Zr4N4AtI3 (space group Pmm2) / PET-MAD-S 1.6+D3(BJ) (machine-learned potential) / energy relative to the ordered Fmm2 structure -0.206 meV atom⁻¹